First-principles data

Calculations on TlMgVCl6 (C2/c) with r²SCAN with spin–orbit coupling yield an orbital magnetic moment of vanadium with spins along the b axis of -0.035 Bohr magnetons.
Calculations on Y2Ru3Al (R-3m) with r²SCAN with spin–orbit coupling yield a μ<sub>orb</sub> of Y (spins ∥ c) of -0.002 Bohr magnetons.
With r²SCAN with spin–orbit coupling, we obtain for MnPtCuGa (F-43m) a m<sub>L</sub>(Mn) with spins along the a direction of 0.009 Bohr magnetons and a m<sub>L</sub>(Pt) with spins along the a direction of 0.024 Bohr magnetons.
Calculations on MgTi<sub>2</sub>Se<sub>4</sub> (C2/m) with r²SCAN with spin–orbit coupling yield an orbital magnetic moment of titanium with spins along the b axis of -0.013 Bohr magnetons.
With r²SCAN with spin–orbit coupling, we obtain for Y<sub>2</sub>MnRh<sub>3</sub> (R-3m) a Rh orbital magnetic moment (spin quantization axis along [0.50 1 −0.19]) of 0.000 Bohr magnetons.
With r²SCAN with spin–orbit coupling, we obtain for FePtInO6 (P42nm) a μ<sub>orb</sub> of Fe (spins ∥ c) of 0.019 Bohr magnetons, a μ<sub>orb</sub> of Pt (spins ∥ c) of 0.064 Bohr magnetons, a m<sub>L</sub>(Fe) with spins along the a direction of 0.014 Bohr magnetons and a m<sub>L</sub>(Pt) with spins along the a direction of 0.056 Bohr magnetons.
With r²SCAN with spin–orbit coupling, we obtain for C15 LuCo<sub>2</sub> a m<sub>L</sub>(Lu) with spins along the a direction of -0.015 Bohr magnetons and a m<sub>L</sub>(Co) with spins along the a direction of 0.090 Bohr magnetons.
Calculations on NiAuSe<sub>2</sub> (R-3m) with r²SCAN with spin–orbit coupling yield a μ<sub>orb</sub> of Ni (spins ∥ c) of 0.046 Bohr magnetons and a m<sub>L</sub>(Ni) with spins along the a direction of 0.046 Bohr magnetons.
With r²SCAN with spin–orbit coupling, we obtain for YV2Ir2 (I4/mmm) a μ<sub>orb</sub> of V (spins ∥ c) of -0.014 Bohr magnetons and a m<sub>L</sub>(V) with spins along the a direction of -0.016 Bohr magnetons.
Calculations on Ti<sub>3</sub>VN<sub>4</sub> (Pm-3m) with r²SCAN with spin–orbit coupling yield a m<sub>L</sub>(V) with spins along the a direction of -0.020 Bohr magnetons.
Calculations on V<sub>2</sub>Fe<sub>3</sub>Rh<sub>3</sub> (Pmmm) with r²SCAN with spin–orbit coupling yield a m<sub>L</sub>(V) with spins along the a direction of -0.021 Bohr magnetons and an orbital magnetic moment of vanadium with spins along the b axis of -0.023 Bohr magnetons.
With r²SCAN with spin–orbit coupling, we obtain for SrCrNiAs<sub>2</sub> (I-4m2) a μ<sub>orb</sub> of Ni (spins ∥ c) of 0.056 Bohr magnetons and a m<sub>L</sub>(Ni) with spins along the a direction of 0.039 Bohr magnetons.
Calculations on NiPdPtGa (F-43m) with r²SCAN with spin–orbit coupling yield a Pd orbital moment for magnetization along [1 −1 1] of 0.011 Bohr magnetons, a Pt orbital moment for magnetization along [1 −1 1] of 0.027 Bohr magnetons, a Pd orbital moment for magnetization along [110] of 0.000 Bohr magnetons and a Pt orbital moment for magnetization along [110] of 0.012 Bohr magnetons.
With r²SCAN with spin–orbit coupling, we obtain for La12Co6Pd (Im-3) a μ<sub>orb</sub> of Co (spins ∥ c) of 0.040 Bohr magnetons, a m<sub>L</sub>(La) with spins along the a direction of -0.002 Bohr magnetons and a m<sub>L</sub>(Co) with spins along the a direction of 0.040 Bohr magnetons.
With r²SCAN with spin–orbit coupling, we obtain for Hf3Co2Au (P4/mmm) a μ<sub>orb</sub> of Co (spins ∥ c) of 0.073 Bohr magnetons and a m<sub>L</sub>(Co) with spins along the a direction of 0.072 Bohr magnetons.
Calculations on ZrTi<sub>5</sub>Mn<sub>4</sub> (P4/mmm) with r²SCAN with spin–orbit coupling yield a μ<sub>orb</sub> of Zr (spins ∥ c) of -0.002 Bohr magnetons and a m<sub>L</sub>(Zr) with spins along the a direction of -0.003 Bohr magnetons.